* BeBa₂Li₂Si₅O₁₄ [Cc]: DFT (r2SCAN) D_calc 3.78 g cm⁻³, energy relative to competing phases 22 meV/atom, crystal binding energy relative to isolated atoms 6.13 eV/atom
* AuRbCl₃ [C2/m]: r²SCAN+rVV10 D_calc 4.49 g cm⁻³, energy relative to competing phases 25 meV/atom, crystal binding energy relative to isolated atoms 2.95 eV/atom
* RhNi₄La [Cmmm]: DFT (r2SCAN) D_calc 8.99 g cm⁻³, energy relative to competing phases 6 meV/atom, crystal binding energy relative to isolated atoms 4.96 eV/atom, electronic DOS g(EF) 0.77 per eV per atom
* Al₂Be₂O₅ [C2/m]: DFT-PBE D_calc 3.46 g cm⁻³, crystal binding energy relative to isolated atoms 6.16 eV/atom